Computed values

## PdSiSe3 (C2/m)
rev-vdW-DF2 results
cell volume V (20 atoms): 477.6 Å³

## Mg2Ge2P3Sb (C2)
r2SCAN results
volume of the conventional unit cell: 385.1 Å³
number of formula units Z: 2

## Cd4S3Te (P3m1)
PBEsol results
cell volume V: 215.7 Å³
number of formula units Z: 1

## Hf2N2O (I4/mmm)
r2SCAN results
conventional cell volume: 172.9 Å³
number of formula units Z: 2
volume per atom: 17.29 Å³

## Sr3Ag2Ga9 (Immm)
r2SCAN results
volume of the conventional unit cell (28 atoms): 583.0 Å³

## TiVSi4 (Amm2)
PBEsol results
unit cell volume: 159.5 Å³
number of formula units Z: 2

## CsO4Br (F-43m)
LDA results
unit cell volume: 461.7 Å³
number of formula units Z: 4
volume per atom: 19.24 Å³

## Ga4As3Sb (Amm2)
PET-MAD-S 1.6+D3(BJ) (machine-learned potential) results
unit cell volume: 382.7 Å³
number of formula units Z: 2

## Zr2NbCN2 (I4mm)
PBEsol results
unit cell volume: 139.7 Å³
number of atoms in the cell: 12
volume per atom: 11.64 Å³

## Mg4FeH6 (Cmmm)
r2SCAN results
unit-cell volume (22 atoms): 210.5 Å³

## Yb2PdAuSb2 (P-4m2)
SevenNet-l3i5 (machine-learned potential) results
unit cell volume: 149.5 Å³
number of atoms in the cell: 6

## sodium hexabromorhenate (Na2ReBr6) (R-3)
r2SCAN+rVV10 results
conventional cell volume (hexagonal axes): 766.0 Å³
number of atoms in the cell: 27
volume per atom: 28.37 Å³

## ScBi3O4Se2 (Amm2)
PBEsol results
unit-cell volume (Z = 2): 348.2 Å³

## zirconium carbide (ZrC) (P63mc)
r2SCAN results
cell volume V: 262.6 Å³
number of formula units Z: 8
volume per atom: 16.41 Å³

## hexagonal cerium sesquioxide
r2SCAN0 results
unit cell volume: 78.50 Å³
number of atoms in the cell: 5

## zirconium silicate (ZrSiO4) (Cmmm)
LDA results
unit cell volume: 120.4 Å³
number of atoms in the cell: 12

## Ni9AuSn2 (P4/mmm)
PBEsol results
unit cell volume (12 atoms): 147.7 Å³

## Ca5Pb3 (P63/mcm)
PET-OMat-S (machine-learned potential) results
cell volume V: 541.1 Å³
number of atoms in the cell: 16

## pyrochlore ytterbium titanate
vdW-DF3-opt2 results
cell volume: 1015 Å³
number of atoms in the cell: 88
volume per atom: 11.53 Å³

## Pt2Al3Ga (Pn-3m)
r2SCAN results
cell volume: 206.1 Å³
number of atoms in the cell: 12

## NaV3O7 (Pnma)
r2SCANh results
unit-cell volume (Z = 4): 550.0 Å³
volume per atom: 12.50 Å³

## NaLiMn2Cl6 (P21212)
r2SCAN results
unit cell volume: 415.2 Å³
number of formula units Z: 2

## Sc4PAsSb2 (P2/m)
PBEsol results
volume of the unit cell (8 atoms): 172.1 Å³
volume per atom: 21.51 Å³

## LiCa2IBr2ClF (P1)
r2SCAN+rVV10 results
volume of the conventional unit cell: 446.2 Å³
number of formula units Z: 2
volume per atom: 27.89 Å³